Calculated properties

At the r²SCAN+rVV10 level, LuAlO3 [P63/mmc] shows a unit cell volume (10 atoms) of 112.1 Å³.
At the PBE+U level, rhombohedral LiMn₅O₇F [R3m] shows a conventional cell volume (hexagonal axes) of 484.3 Å³ and a number of formula units Z of 3.
According to HSE06, trigonal Ba₃P₆O₆N₈ [P-3] has a cell volume (23 atoms) of 302.4 Å³ and a volume per atom of 13.15 Å³.
At the r2SCAN level, hexagonal GdNiZn [P-62m] shows a volume of the conventional unit cell (9 atoms) of 160.8 Å³ and a volume per atom of 17.87 Å³.
According to PET-OMAD-S (machine-learned potential), trigonal Ta₃WTi₂C₆ [P-3m1] has a volume of the unit cell (Z = 1) of 125.9 Å³.
At the PBE level, CsMnFeS3 [C2221] shows a cell volume (24 atoms) of 647.5 Å³.
According to PBE, InScAl2O6 [P21/c] has a conventional cell volume (Z = 2) of 225.1 Å³.
According to r2SCAN, trigonal ScMg₄Zn₇ [P3m1] has a volume of the conventional unit cell of 202.7 Å³, a number of atoms in the cell of 12 and a volume per atom of 16.89 Å³.
At the PBEsol level, cubic In₄SbAs₃ [P-43m] shows a unit cell volume of 236.6 Å³, a number of formula units Z of 1 and a volume per atom of 29.57 Å³.
At the r²SCAN+rVV10 level, tetragonal Ta₂O₅(CO₂) [I4/mcm] shows a unit-cell volume (40 atoms) of 559.6 Å³ and a volume per atom of 13.99 Å³.
According to TM, cubic CaMg₃Te₄ [Pm-3m] has a unit cell volume (Z = 1) of 218.7 Å³ and a volume per atom of 27.34 Å³.
At the r²SCAN+D3(BJ) level, Hf4ZrS2Se8 [P3m1] shows a unit cell volume (15 atoms) of 370.2 Å³ and a volume per atom of 24.68 Å³.
According to r2SCAN, trigonal LiSmCu₂P₂ [P-3m1] has a cell volume of 92.10 Å³ and a number of atoms in the cell of 6.
At the MACE-MPA-0 (machine-learned potential) level, orthorhombic La₃Ag₃Ga₆AlIn₂ [F222] shows a cell volume (Z = 4) of 1312 Å³ and a volume per atom of 21.87 Å³.
According to r2SCAN, hexagonal ZnHfO₃ [P6₃mc] has a unit cell volume of 117.4 Å³ and a number of formula units Z of 2.
At the HSE06 level, rhombohedral Ti₂GaAl₃ [R-3m] shows a unit cell volume (hexagonal axes, 18 atoms) of 280.6 Å³ and a volume per atom of 15.59 Å³.
According to HSEsol+SOC, orthorhombic Zr₃N₄ has a cell volume of 336.7 Å³ and a number of formula units Z of 4.
At the MACE-MPA-0 (machine-learned potential) level, Sr3YAu4Al4 [Pm] shows a conventional cell volume (Z = 1) of 280.5 Å³.
According to r2SCAN, Y2Cu3InGa4 [P-4m2] has a conventional cell volume of 179.0 Å³, a number of atoms in the cell of 10 and a volume per atom of 17.90 Å³.
At the r2SCAN level, orthorhombic CsK₄Br₅ [Immm] shows a unit cell volume of 776.6 Å³ and a number of formula units Z of 2.
At the PBEsol level, tetragonal Mg₃Cd₃S₄Se₂ [P4mm] shows a unit cell volume of 234.5 Å³, a number of atoms in the cell of 12 and a volume per atom of 19.54 Å³.
According to r2SCAN, tetragonal ZrNi₄As₂ [P4₂/mnm] has a unit cell volume of 184.1 Å³, a number of formula units Z of 2 and a volume per atom of 13.15 Å³.
According to LDA, monoclinic ZnGePAs [Cc] has a conventional cell volume of 326.6 Å³, a number of atoms in the cell of 16 and a volume per atom of 20.42 Å³.
At the PET-OMat-S (machine-learned potential) level, monoclinic PtPdTl [C2/m] shows a unit-cell volume of 214.7 Å³ and a number of atoms in the cell of 12.
At the HSE06 level, rhombohedral SrCO₃ [R3m] shows a unit cell volume (hexagonal axes, Z = 3) of 197.0 Å³ and a volume per atom of 13.14 Å³.
At the r2SCAN level, monoclinic Sc₅SiSe₂S₂ [C2/m] shows a cell volume of 387.7 Å³, a number of atoms in the cell of 20 and a volume per atom of 19.39 Å³.
According to BEEF-vdW, monoclinic Ba₂GeS₂Se₂ [P2₁/m] has a volume of the conventional unit cell of 431.0 Å³ and a number of formula units Z of 2.
At the r²SCAN+rVV10 level, monoclinic C₅H₄O₂S₃ [P2₁/c] shows a volume of the unit cell of 683.8 Å³ and a number of formula units Z of 4.
According to MACE-MPA-0 (machine-learned potential), cubic Ir₂Hg₂O₇ [Fd-3m] has a cell volume V of 1117 Å³ and a number of atoms in the cell of 88.
At the MACE-MPA-0 (machine-learned potential) level, monoclinic ScBN₂ [Cm] shows a unit cell volume of 311.2 Å³ and a number of formula units Z of 8.
According to r²SCAN+U+rVV10, monoclinic TiW₂O₇ [P2₁] has a unit-cell volume (Z = 4) of 450.8 Å³ and a volume per atom of 11.27 Å³.
According to r²SCAN+rVV10, trigonal Mn₃Se₂S₄ [P3m1] has a conventional cell volume of 172.5 Å³, a number of formula units Z of 1 and a volume per atom of 19.17 Å³.